| Crystal | Symmetry | Method | Result |
|---|---|---|---|
| Ga2SbTe4 | P4/nnc | r2SCAN+rVV10 | m* of holes parallel to the (001) plane 0.41 m_e; hole effective mass along c 1.8 m_e |
| Sr2PdAl4Si3 | P-4m2 | DFT-r2SCAN | product of resistivity and electron mean free path along the least favourable axis 190 ×10⁻¹⁶ Ω m² |